Task: estimate the r2SCAN+U result for monoclinic Cu2CoSiO5 (space group C2/m, No. 12).
Answer: RMS atomic displacement (Si, a axis, 298 K) 0.069 angstrom, rms vibrational amplitude of Si in the b direction at 298 K 0.071 angstrom, rms thermal displacement of Si atoms parallel to c at 298 K 0.063 angstrom, RMS atomic displacement (O, a axis, 298 K) 0.085 angstrom, rms vibrational amplitude of O in the b direction at 298 K 0.085 angstrom and rms thermal displacement of O atoms parallel to c at 298 K 0.077 angstrom

Task: estimate the r2SCAN+rVV10 result for InTi3Se6 (space group P-3m1).
Answer: indium 5s density of states at the Fermi energy per eV per indium atom 0.084, indium 5p density of states at the Fermi energy per eV per indium atom 0.46, titanium 3d density of states at the Fermi energy per eV per titanium atom 0.82 and selenium 4p density of states at the Fermi energy per eV per selenium atom 0.082

Task: estimate the r²SCAN result for trigonal TlSn2Te3 (space group P-3m1, No. 164).
Answer: B0 36 GPa

Task: estimate the r²SCAN result for orthorhombic LaAu2Zn (space group Cmcm, No. 63).
Answer: Au–Zn nearest-neighbor distance 2.55 angstrom and La–Au nearest-neighbor distance 3.28 angstrom

Task: estimate the HSE06 + spin-orbit coupling result for p-type conduction in LT-dimagnesium nickel tetrahydride.
Answer: thermoelectric power at 900 K and a carrier density of 1e+18 cm⁻³ 800 μV K⁻¹, thermoelectric power at 900 K and a carrier density of 1e+19 cm⁻³ 602 μV K⁻¹, thermoelectric power at 900 K and a carrier density of 1e+20 cm⁻³ 404 μV K⁻¹ and thermoelectric power at 900 K and a carrier density of 1e+21 cm⁻³ 210 μV K⁻¹

Task: estimate the r2SCAN+rVV10 result for triclinic C6H12N2O5S (space group P-1, No. 2).
Answer: first-order pressure coefficient of the electronic gap 10.0 meV/GPa, theoretical dE_g/d ln V -0.19 eV, theoretical aV (lowest direct gap) -0.19 eV and bulk modulus (K) 19.1 GPa

Q: What does r²SCAN give for 2H delafossite copper(I) aluminate?
A: The frequency of the strongest IR mode is 507 cm-1, the integrated IR intensity (strongest peak) is 1632 km/mol, the total IR intensity is 2606 km/mol and the maximum polar LO phonon wavenumber is 881 cm-1.

Task: estimate the MACE-MPA-0 (machine-learned potential) result for tetragonal Sc4MgAg (space group P4/mmm, No. 123).
Answer: min. optical phonon freq. at Γ (imag. as negative) 80.37 cm-1

Task: estimate the r2SCAN+rVV10 result for triclinic C20H18B2N2O12 (space group P-1, No. 2).
Answer: energy offset between the first and second valence bands 0.10 eV

Task: estimate the r²SCAN result for rhombohedral YNbN2 (space group R-3m, No. 166).
Answer: shear modulus 150 GPa and E-modulus 374 GPa

Q: What does HSE give for monoclinic FrRbCuAgTe2 (space group C2/m, No. 12)?
A: The average distance from Ag to its 3 nearest neighbors is 2.783 angstrom and the average distance from Cu to its 3 nearest neighbors is 2.631 angstrom.

Task: estimate the r²SCAN result for LaFe3Si2 (space group P63/mmc).
Answer: absorption cross section per particle volume (C_abs/V) for a small sphere immersed in water, 400 to 700 nm 19 μm²/μm³ and absorption cross section per particle volume (C_abs/V) for a small sphere immersed in water, 700 to 1350 nm 6.2 μm²/μm³